Compound & Space group & Functional & Average on-site force constant of Sr [N/m] & Average on-site force constant of Ge [N/m] & Average on-site force constant of F [N/m] \\
\hline
SrGeF & R-3m, no. 166 & r2SCAN & 93 & 126 & 63 \\